Calculated properties

Task: estimate the HSE06+SOC result for valence-band holes in Ag₂MgGeO₄ [I-4, No. 82].
Answer: peak thermoelectric power factor per relaxation time at room temperature 24 ×10¹⁰ W/(m K² s), peak thermoelectric power factor per relaxation time at 600 K 30 ×10¹⁰ W/(m K² s) and peak thermoelectric power factor per relaxation time at 900 K 28 ×10¹⁰ W/(m K² s)

Q: What does HSE06+SOC give for valence-band holes in ordered CdTe₀.₅Se₀.₅ [I-42d, No. 122]?
A: The peak thermoelectric power factor per relaxation time at room temperature is 6.1 ×10¹⁰ W/(m K² s), the peak thermoelectric power factor per relaxation time at 600 K is 18 ×10¹⁰ W/(m K² s) and the peak thermoelectric power factor per relaxation time at 900 K is 33 ×10¹⁰ W/(m K² s).

Q: What does HSE06+SOC give for negative charge carriers (e⁻) in Ca₄GeP₄ [P4₂/nmc, No. 137]?
A: The peak thermoelectric power factor per relaxation time at room temperature is 3.1 ×10¹⁰ W/(m K² s), the peak thermoelectric power factor per relaxation time at 600 K is 8.4 ×10¹⁰ W/(m K² s) and the peak thermoelectric power factor per relaxation time at 900 K is 15 ×10¹⁰ W/(m K² s).

Q: What does r2SCAN+SOC give for valence-band holes in Ag₂PdP₂O₇ [C2/c, No. 15] (remark: The undoped crystal's own electrons and holes change the coefficient by 10 μV/K or more up to 10¹⁸ per cm³ at 900 K, and the second set's often at heavier doping and lower temperature too. Those values hang on the gap, and on giving electrons and holes the same relaxation time. r2SCAN usually makes a gap too narrow. HSE06 gives these bands a gap of 3.13 eV)?
A: The peak thermoelectric power factor per relaxation time at room temperature is 8.1 ×10¹⁰ W/(m K² s), the peak thermoelectric power factor per relaxation time at 600 K is 11 ×10¹⁰ W/(m K² s) and the peak thermoelectric power factor per relaxation time at 900 K is 11 ×10¹⁰ W/(m K² s).

Task: estimate the HSE06+SOC result for valence-band holes in ordered BeTe₀.₅S₀.₅ [I-42d, No. 122].
Answer: (S²σ/τ)_max at room temperature subject to abs(S) ≥ 100 μV/K 6.4 ×10¹⁰ W/(m K² s)

Q: What does r2SCAN+SOC give for negative charge carriers (e⁻) in ordered MoSe₁.₅S₀.₅ [P3m1, No. 156] (remark: The undoped crystal's own electrons and holes change the coefficient by 10 μV/K or more up to 10¹⁹ per cm³ at 900 K, and the second set's often at heavier doping and lower temperature too. Those values hang on the gap, and on giving electrons and holes the same relaxation time. r2SCAN usually makes a gap too narrow. HSE06 gives these bands a gap of 1.19 eV)?
A: The peak thermoelectric power factor per relaxation time at room temperature is 17 ×10¹⁰ W/(m K² s), the peak thermoelectric power factor per relaxation time at 600 K is 44 ×10¹⁰ W/(m K² s) and the peak thermoelectric power factor per relaxation time at 900 K is 61 ×10¹⁰ W/(m K² s).

Q: What does r2SCAN+SOC give for valence-band holes in bismuth tetratitanate [C2/m, No. 12]?
A: The peak thermoelectric power factor per relaxation time at room temperature is 11 ×10¹⁰ W/(m K² s), the peak thermoelectric power factor per relaxation time at 600 K is 18 ×10¹⁰ W/(m K² s) and the peak thermoelectric power factor per relaxation time at 900 K is 27 ×10¹⁰ W/(m K² s).

Q: What does HSE06+SOC give for valence-band holes in Cs₃TiF₇ [P4/mbm, No. 127]?
A: The peak thermoelectric power factor per relaxation time at room temperature is 32 ×10¹⁰ W/(m K² s), the peak thermoelectric power factor per relaxation time at 600 K is 41 ×10¹⁰ W/(m K² s) and the peak thermoelectric power factor per relaxation time at 900 K is 42 ×10¹⁰ W/(m K² s).

Task: estimate the HSE06+SOC result for valence-band holes in AgZn₂F₅ [Cmcm, No. 63].
Answer: peak thermoelectric power factor per relaxation time at room temperature 19 ×10¹⁰ W/(m K² s), peak thermoelectric power factor per relaxation time at 600 K 27 ×10¹⁰ W/(m K² s) and peak thermoelectric power factor per relaxation time at 900 K 30 ×10¹⁰ W/(m K² s)

Task: estimate the r2SCAN+SOC result for electrons in Mg3CdTe4 [P-43m].
Answer: (S²σ/τ)_max at room temperature subject to abs(S) ≥ 100 μV/K 1.8 ×10¹⁰ W/(m K² s), (S²σ/τ)_max at T = 600 K subject to abs(S) ≥ 100 μV/K 7.5 ×10¹⁰ W/(m K² s) and (S²σ/τ)_max at T = 900 K subject to abs(S) ≥ 100 μV/K 16 ×10¹⁰ W/(m K² s)

Q: What does HSE06+SOC give for holes in SnNb2O6 [C2/c]?
A: The peak thermoelectric power factor per relaxation time at room temperature is 6.5 ×10¹⁰ W/(m K² s), the peak thermoelectric power factor per relaxation time at 600 K is 14 ×10¹⁰ W/(m K² s) and the peak thermoelectric power factor per relaxation time at 900 K is 20 ×10¹⁰ W/(m K² s).

Q: What does r2SCAN+SOC give for holes in BaPd [Cmcm] (remark: The undoped crystal's own electrons and holes change the coefficient by 10 μV/K or more up to 10²⁰ per cm³ at 300 K, up to 10²¹ at 600 K and up to 10²¹ at 900 K, and the second set's often at heavier doping and lower temperature too. Those values hang on the overlap, and on giving electrons and holes the same relaxation time)?
A: The peak thermoelectric power factor per relaxation time at room temperature is 8.1 ×10¹⁰ W/(m K² s), the peak thermoelectric power factor per relaxation time at 600 K is 26 ×10¹⁰ W/(m K² s) and the peak thermoelectric power factor per relaxation time at 900 K is 32 ×10¹⁰ W/(m K² s).

Task: estimate the r2SCAN+SOC result for negative charge carriers (e⁻) in Ba₅As₂O₂ [Ima2, No. 46].
Answer: (S²σ/τ)_max at room temperature subject to abs(S) ≥ 100 μV/K 2.3 ×10¹⁰ W/(m K² s) and (S²σ/τ)_max at T = 600 K subject to abs(S) ≥ 100 μV/K 12 ×10¹⁰ W/(m K² s)

Q: What does r2SCAN+SOC give for valence-band holes in Er₂MgGe₂ [P4/mbm, No. 127] (remark: The undoped crystal's own electrons and holes change the coefficient by 10 μV/K or more up to 10²¹ per cm³ at 300 K, up to 10²¹ at 600 K and up to 10²¹ at 900 K, and the second set's often at heavier doping and lower temperature too. Those values hang on the overlap, and on giving electrons and holes the same relaxation time. r2SCAN can close a real gap. In the DFT code and without spin-orbit coupling, HSE06 gives these bands no gap)?
A: The peak thermoelectric power factor per relaxation time at room temperature is 0.068 ×10¹⁰ W/(m K² s), the peak thermoelectric power factor per relaxation time at 600 K is 0.25 ×10¹⁰ W/(m K² s) and the peak thermoelectric power factor per relaxation time at 900 K is 0.58 ×10¹⁰ W/(m K² s).

Q: What does r2SCAN+SOC give for negative charge carriers (e⁻) in Cs₂NaVO₄ [P2₁/m, No. 11]?
A: The peak thermoelectric power factor per relaxation time at room temperature is 9.2 ×10¹⁰ W/(m K² s), the peak thermoelectric power factor per relaxation time at 600 K is 11 ×10¹⁰ W/(m K² s) and the peak thermoelectric power factor per relaxation time at 900 K is 9.6 ×10¹⁰ W/(m K² s).

Q: What does r2SCAN+SOC give for negative charge carriers (e⁻) in IrSbP [P2₁/c, No. 14] (remark: The undoped crystal's own electrons and holes change the coefficient by 10 μV/K or more up to 10¹⁸ per cm³ at 900 K, and the second set's often at heavier doping and lower temperature too. Those values hang on the gap, and on giving electrons and holes the same relaxation time. r2SCAN usually makes a gap too narrow. HSE06 gives these bands a gap of 1.39 eV)?
A: The peak thermoelectric power factor per relaxation time at room temperature is 18 ×10¹⁰ W/(m K² s), the peak thermoelectric power factor per relaxation time at 600 K is 45 ×10¹⁰ W/(m K² s) and the peak thermoelectric power factor per relaxation time at 900 K is 64 ×10¹⁰ W/(m K² s).

Task: estimate the HSE06+SOC result for valence-band holes in Cu₂GeO₃ [Imm2, No. 44].
Answer: peak thermoelectric power factor per relaxation time at room temperature 8.6 ×10¹⁰ W/(m K² s), peak thermoelectric power factor per relaxation time at 600 K 21 ×10¹⁰ W/(m K² s) and peak thermoelectric power factor per relaxation time at 900 K 25 ×10¹⁰ W/(m K² s)

Task: estimate the r2SCAN+SOC result for valence-band holes in BiGeTe₃ [P-31m, No. 162] (remark: The undoped crystal's own electrons and holes change the coefficient by 10 μV/K or more up to 10¹⁸ per cm³ at 300 K, up to 10¹⁹ at 600 K and up to 10²⁰ at 900 K, and the second set's often at heavier doping and lower temperature too. Those values, of which some even have their sign reversed, hang on the gap, and on giving electrons and holes the same relaxation time. r2SCAN usually makes a gap too narrow. HSE06 gives these bands a gap of 0.08 eV).
Answer: peak thermoelectric power factor per relaxation time at room temperature 7.9 ×10¹⁰ W/(m K² s), peak thermoelectric power factor per relaxation time at 600 K 24 ×10¹⁰ W/(m K² s) and peak thermoelectric power factor per relaxation time at 900 K 42 ×10¹⁰ W/(m K² s)

Task: estimate the r2SCAN+SOC result for valence-band holes in germanium(II) fluoride [P2₁2₁2₁, No. 19].
Answer: peak thermoelectric power factor per relaxation time at room temperature 6.6 ×10¹⁰ W/(m K² s), peak thermoelectric power factor per relaxation time at 600 K 17 ×10¹⁰ W/(m K² s) and peak thermoelectric power factor per relaxation time at 900 K 26 ×10¹⁰ W/(m K² s)

Q: What does r2SCAN+SOC give for holes in Ca4Al6O12Te [I-43m] (remark: The holes are so heavy that they may hop rather than move in bands, which the calculation assumes)?
A: The peak thermoelectric power factor per relaxation time at room temperature is 3.9 ×10¹⁰ W/(m K² s), the peak thermoelectric power factor per relaxation time at 600 K is 2.5 ×10¹⁰ W/(m K² s) and the peak thermoelectric power factor per relaxation time at 900 K is 1.8 ×10¹⁰ W/(m K² s).

Q: What does HSE06+SOC give for negative charge carriers (e⁻) in In₅As₃Se₃ [Pmm2, No. 25]?
A: The peak thermoelectric power factor per relaxation time at room temperature is 1.2 ×10¹⁰ W/(m K² s), the peak thermoelectric power factor per relaxation time at 600 K is 3.2 ×10¹⁰ W/(m K² s) and the peak thermoelectric power factor per relaxation time at 900 K is 5.7 ×10¹⁰ W/(m K² s).

Q: What does r2SCAN+SOC give for negative charge carriers (e⁻) in PbFCl-type calcium hydride bromide?
A: The peak thermoelectric power factor per relaxation time at room temperature is 6.8 ×10¹⁰ W/(m K² s), the peak thermoelectric power factor per relaxation time at 600 K is 26 ×10¹⁰ W/(m K² s) and the peak thermoelectric power factor per relaxation time at 900 K is 52 ×10¹⁰ W/(m K² s).

Task: estimate the r2SCAN+SOC result for valence-band holes in BiCuSF₂ [Cmcm, No. 63].
Answer: peak thermoelectric power factor per relaxation time at room temperature 12 ×10¹⁰ W/(m K² s), peak thermoelectric power factor per relaxation time at 600 K 29 ×10¹⁰ W/(m K² s) and peak thermoelectric power factor per relaxation time at 900 K 36 ×10¹⁰ W/(m K² s)

Q: What does r2SCAN+SOC give for negative charge carriers (e⁻) in BaSr₂AlO₄F [I4/mcm, No. 140]?
A: The peak thermoelectric power factor per relaxation time at room temperature is 11 ×10¹⁰ W/(m K² s), the peak thermoelectric power factor per relaxation time at 600 K is 29 ×10¹⁰ W/(m K² s) and the peak thermoelectric power factor per relaxation time at 900 K is 40 ×10¹⁰ W/(m K² s).

Q: What does HSE06+SOC give for valence-band holes in Ba₄O₃ [P-43m, No. 215]?
A: The (S²σ/τ)_max at room temperature subject to abs(S) ≥ 100 μV/K is 13 ×10¹⁰ W/(m K² s).

Q: What does r2SCAN+SOC give for valence-band holes in alpha-NaFeO2-type SrHfN₂ (remark: The undoped crystal's own electrons and holes change the coefficient by 10 μV/K or more up to 10¹⁸ per cm³ at 600 K and up to 10¹⁹ at 900 K, and the second set's often at heavier doping and lower temperature too. Those values, of which some even have their sign reversed, hang on the gap, and on giving electrons and holes the same relaxation time. r2SCAN usually makes a gap too narrow. HSE06 gives these bands a gap of 1.13 eV)?
A: The peak thermoelectric power factor per relaxation time at room temperature is 6.5 ×10¹⁰ W/(m K² s), the peak thermoelectric power factor per relaxation time at 600 K is 30 ×10¹⁰ W/(m K² s) and the peak thermoelectric power factor per relaxation time at 900 K is 64 ×10¹⁰ W/(m K² s).

Q: What does HSE06+SOC give for valence-band holes in magnesium tellurite molybdate [P2₁2₁2, No. 18]?
A: The peak thermoelectric power factor per relaxation time at room temperature is 20 ×10¹⁰ W/(m K² s), the peak thermoelectric power factor per relaxation time at 600 K is 28 ×10¹⁰ W/(m K² s) and the peak thermoelectric power factor per relaxation time at 900 K is 29 ×10¹⁰ W/(m K² s).

Q: What does HSE06+SOC give for holes in Sr6Se5S [C2/m]?
A: The peak thermoelectric power factor per relaxation time at room temperature is 6.4 ×10¹⁰ W/(m K² s), the peak thermoelectric power factor per relaxation time at 600 K is 17 ×10¹⁰ W/(m K² s) and the peak thermoelectric power factor per relaxation time at 900 K is 30 ×10¹⁰ W/(m K² s).

Task: estimate the r2SCAN+SOC result for valence-band holes in wurtzite beryllium telluride.
Answer: (S²σ/τ)_max at room temperature subject to abs(S) ≥ 100 μV/K 3.1 ×10¹⁰ W/(m K² s)

Task: estimate the HSE06+SOC result for holes in Ca3BiSb [Pmmn].
Answer: peak thermoelectric power factor per relaxation time at room temperature 3.0 ×10¹⁰ W/(m K² s), peak thermoelectric power factor per relaxation time at 600 K 7.9 ×10¹⁰ W/(m K² s) and peak thermoelectric power factor per relaxation time at 900 K 12 ×10¹⁰ W/(m K² s)

Task: estimate the r2SCAN+SOC result for negative charge carriers (e⁻) in KInTe₂ [I4/mcm, No. 140].
Answer: peak thermoelectric power factor per relaxation time at room temperature 13 ×10¹⁰ W/(m K² s), peak thermoelectric power factor per relaxation time at 600 K 31 ×10¹⁰ W/(m K² s) and peak thermoelectric power factor per relaxation time at 900 K 45 ×10¹⁰ W/(m K² s)

Q: What does r2SCAN+SOC give for valence-band holes in praseodymium pentaphosphide [P2₁/m, No. 11] (remark: The undoped crystal's own electrons and holes change the coefficient by 10 μV/K or more up to 10¹⁸ per cm³ at 300 K, up to 10²⁰ at 600 K and up to 10²⁰ at 900 K, and the second set's often at heavier doping and lower temperature too. Those values, of which some even have their sign reversed, hang on the gap, and on giving electrons and holes the same relaxation time. r2SCAN usually makes a gap too narrow. In the DFT code and without spin-orbit coupling, HSE06 gives these bands a gap of 0.53 eV)?
A: The (S²σ/τ)_max at room temperature subject to abs(S) ≥ 100 μV/K is 4.8 ×10¹⁰ W/(m K² s).